Simulation summary

Within r²SCAN, Zr3PbC (space group Cmcm) is found to have a unit cell volume of 390.4 Å³, a number of atoms in the cell of 20 and a volume per atom of 19.52 Å³.

Within HSE, xenotime-type gadolinium arsenate is found to have a unit cell volume of 326.4 Å³, a number of formula units Z of 4 and a volume per atom of 13.60 Å³.

Nb2Cr4Al3C3 (space group C2/c) was studied in r²SCAN, where its unit cell volume (48 atoms) equals 576.5 Å³ and its volume per atom equals 12.01 Å³.

Within r2SCAN+U, Li4Co3CrO8 (space group P3m1) is found to have a unit cell volume (16 atoms) of 131.5 Å³.

Within vdW-DF2, Ge2As2Te5 (space group No. 164) is found to have a unit cell volume (9 atoms) of 290.5 Å³ and a volume per atom of 32.28 Å³.

Ga3Ge2 (space group C2/m) was studied in r²SCAN, where its unit cell volume (160 atoms) equals 3366 Å³.

Ti2WAu (space group No. 123) was studied in r²SCAN, where its unit cell volume (4 atoms) equals 65.28 Å³.

cubic lanthanum oxide (space group No. 206) was studied in r²SCAN, where its unit cell volume equals 1484 Å³ and its number of formula units Z equals 16.